Simulation summary

At the DFT-PBEsol level, hexagonal Zr5Sb3O (P6_3/mcm, no. 193) shows a total magnetic moment of 0.00 μB/formula unit.

According to DFT (r2SCAN), triclinic NiMn5O8 (P1, no. 1) (remark: another spin order may be lower) has a total spin moment of 9.00 μB/formula unit.

At the DFT (r2SCAN) level, monoclinic NbAs2 (C2/m, no. 12) shows a total magnetic moment per formula unit of 0.00 μB.

According to r2SCAN+rVV10, HgCdAsI2 (P21/c) has a net magnetic moment of 0.00 μB per formula unit.

According to hybrid DFT (HSE06), orthorhombic Ag3CrTe4 (Ima2, no. 46) (remark: another spin order may be lower) has a magnetic moment per formula unit of 2.50 μB.

At the DFT-PBEsol level, tetragonal CuNiPd (I4mm, no. 107) shows a total spin moment per formula unit of 0.65 μB.

According to DFT (r2SCAN), triclinic Zn4GeAs4 (P1, no. 1) has a net moment per formula unit of 0.00 μB.

According to DFT-PBEsol, triclinic MnCuPO5 (P-1, no. 2) (remark: another spin order may be lower) has a magnetic moment of 1.00 μB per formula unit.

At the r2SCAN+rVV10 level, orthorhombic InSr2TlCl6 (Amm2, no. 38) shows a net magnetisation per formula unit of 0.00 μ_B.

At the DFT (r2SCAN) level, tetragonal Ga2Zn5Li4SiAs8 (P-42m, no. 111) shows a magnetic moment per formula unit of 0.00 μB.

According to DFT (r2SCAN), cubic HgTi3N (Pm-3m, no. 221) (remark: the magnetic order is undecided) has a total magnetic moment of 1.43 μB per formula unit.

At the DFT (LDA) level, monoclinic SnVS4 (P2/m, no. 10) (remark: another spin order may be lower) shows a total magnetic moment of 0.53 μB per formula unit.

According to DFT (r2SCAN), monoclinic SrTeO3 (P2_1/c, no. 14) has a magnetic moment of 0.00 μB/formula unit.

According to r2SCAN+rVV10, hexagonal ScAgSe2 (P6_3mc, no. 186) has a magnetic moment per formula unit of 0.00 μB.

At the DFT (LDA) level, hexagonal Bi2FeY6 (P-62m, no. 189) shows a total spin moment of 0.00 μB per formula unit.

At the DFT (r2SCAN) level, tetragonal Ge3MoN3 (P4/nmm, no. 129) shows a magnetic moment per formula unit of 0.00 μB.

According to mBJ, AlBiFe2O6 (R3) has a net moment per formula unit of 0.00 μB.

At the DFT (r2SCAN) level, tetragonal UCuBa2O6 (I4/m, no. 87) shows a magnetic moment per formula unit of 0.00 μB.

According to DFT-PBE, monoclinic Ga2Zn11Fe (C2/m, no. 12) has a total magnetic moment per formula unit of 0.00 μB.

At the r2SCAN+rVV10 level, ScInHfS5 (I41/amd) shows a net magnetic moment of 0.00 μB per formula unit.

At the hybrid DFT (HSE06) level, tetragonal AlAgTe2 (I-42d, no. 122) shows a total magnetic moment of 0.00 μB/formula unit.

At the vdW-DF3-opt2 level, tetragonal Ti3Te2 (I4/mmm, no. 139) shows a total magnetic moment per formula unit of 0.00 μB.

At the r2SCANh level, triclinic PbZn15Ge16As8P24 (P1, no. 1) shows a total spin moment of 0.00 μB/formula unit.

At the DFT (r2SCAN) level, tetragonal CuNaB3Se (I4/mmm, no. 139) shows a net magnetic moment of 0.00 μB per formula unit.